Computed values

HSEsol predicts that hexagonal RbKGeF₆ [P6₃mc] has a cell volume V of 276.5 Å³ and a number of atoms in the cell of 18.
HSE06+D3 predicts that rock-salt ThC [Fm-3m] has a unit cell volume (8 atoms) of 148.3 Å³.